yttrium aluminum monoclinic (P21/c), Be_Al center; the study of a defect (r2SCAN, along one configuration coordinate); defect emission linewidth (FWHM) at T = 300 K: 0.86 eV; Huang-Rhys factor of the defect: 27.2
frohbergite (iron ditelluride), Ni_Fe center; the study of a defect (r2SCAN, along one configuration coordinate); defect emission linewidth (FWHM) at T = 300 K: 0.12 eV